With r2SCAN+U, we obtain for orthorhombic distrontium cerate (Sr2CeO4) (space group Pbam) a cell volume V (Z = 2) of 228.9 Å³ and a volume per atom of 16.35 Å³.
Calculations on tetragonal Nb4VSi (space group P4/mcc) with MACE-MPA-0 (machine-learned potential) yield a conventional cell volume of 202.7 Å³, a number of formula units Z of 2 and a volume per atom of 16.89 Å³.
Calculations on monoclinic zirconium tungstate (ZrW2O8) (space group C2/c) with r2SCAN meta-GGA yield a unit cell volume (44 atoms) of 567.1 Å³.
Calculations on monoclinic Cu2SiTe3 (space group Cc) with HSE06 hybrid DFT yield a unit cell volume (24 atoms) of 630.0 Å³.
With MS-PBEl, we obtain for RbYIn2I6 (space group R3) a volume of the conventional unit cell (hexagonal axes) of 1556 Å³ and a number of formula units Z of 3.
With r2SCAN meta-GGA, we obtain for trigonal BaZrPd2Sb2 (space group P-3m1) a unit-cell volume (6 atoms) of 149.7 Å³ and a volume per atom of 24.95 Å³.
With DFT (PBEsol), we obtain for orthorhombic La2IrSn4 (space group Amm2) a cell volume (Z = 2) of 364.5 Å³.
Calculations on monoclinic AgBiO2 (space group C2/m) with r2SCAN+D4 yield a volume of the unit cell of 290.0 Å³ and a number of formula units Z of 4.
With DFT (PBEsol), we obtain for tetragonal La2Rh2Li (space group P4/mbm) a unit cell volume of 221.2 Å³ and a number of formula units Z of 2.
With PET-MAD-S 1.6 (machine-learned potential), we obtain for tetragonal Ag4Zn5Al (space group P4/mmm) a unit cell volume (Z = 1) of 155.3 Å³.
Calculations on cubic ScRhNiCd (space group F-43m) with DFT (PBEsol) yield a cell volume V (Z = 4) of 245.5 Å³.
With DFT (PBEsol), we obtain for RhPdSi (space group P-62m) a unit cell volume (Z = 3) of 122.8 Å³ and a volume per atom of 13.64 Å³.
Calculations on SiP (space group I4mm) with r2SCAN+rVV10 yield a unit cell volume (Z = 2) of 63.55 Å³ and a volume per atom of 15.89 Å³.
Calculations on NaBa2ReO6 (space group Fm-3m) with r2SCAN+rVV10 yield a conventional cell volume (Z = 4) of 563.2 Å³ and a volume per atom of 14.08 Å³.
Calculations on cubic V7Ge (space group Pm-3) with r2SCAN meta-GGA yield a unit cell volume (Z = 1) of 106.5 Å³ and a volume per atom of 13.31 Å³.
Calculations on orthorhombic TaZr2MoP4 (space group Pmm2) with OFR2 yield a unit cell volume of 133.6 Å³ and a number of formula units Z of 1.